DFT results

Task: estimate the MACE-MPA-0+D3(BJ) (machine-learned potential) result for a two-dimensional (2D) nanosheet of H₄CdZnO₄ [P2/m, #10] (2 layers).
Answer: cleavage energy 0.4 J/m²

Task: estimate the r²SCAN+D3(BJ) result for a sheet of GaS [R-3m] (3 layers).
Answer: cleavage energy 0.3 J/m²

Q: What does LDA give for a two-dimensional (2D) nanosheet of BN [P-6m2, #187] (2 layers)?
A: The cleavage energy is 0.2 J/m².

Q: What does PBE+D3(BJ) give for a two-dimensional (2D) nanosheet of ordered InSe₀.₅S₀.₅ [R3m, #160] (4 layers)?
A: The cleavage energy is 0.3 J/m².

Q: What does LDA give for a two-dimensional (2D) nanosheet of SnTaS₄ [P2/m, #10] (2 layers)?
A: The cleavage energy is 0.3 J/m².

Task: estimate the PBE+D3(BJ) result for a sheet of CdI2-type MgI2 [P-3m1] (2 layers).
Answer: cleavage energy 0.2 J/m²

Task: estimate the rev-vdW-DF2 result for a two-dimensional (2D) nanosheet of SnGeS₂Se₂ [C2/m, #12] (1 layer).
Answer: cleavage energy 0.3 J/m²

Task: estimate the r²SCAN+rVV10 result for a two-dimensional (2D) nanosheet of molybdomenite (PbSeO₃) (3 layers).
Answer: cleavage energy 1.0 J/m²

Task: estimate the rev-vdW-DF2 result for a two-dimensional (2D) nanosheet of scacchite (MnCl₂) [R-3m, #166] (3 layers) (remark: not the ground state).
Answer: cleavage energy 0.2 J/m²

Task: estimate the PET-OMat-S+D3(BJ) (machine-learned potential) result for a two-dimensional (2D) nanosheet of 1T-SnSe₂ (4 layers).
Answer: cleavage energy 0.4 J/m²

Q: What does PBE+D4 give for a two-dimensional (2D) nanosheet of ordered GaTe₀.₅Se₀.₅ [P-3m1, #164] (3 layers)?
A: The cleavage energy is 0.4 J/m².

Task: estimate the PET-OMat-S+D3(BJ) (machine-learned potential) result for a two-dimensional (2D) nanosheet of ordered MoS₁.₅Te₀.₅ [Cm, #8] (1 layer).
Answer: cleavage energy 0.5 J/m²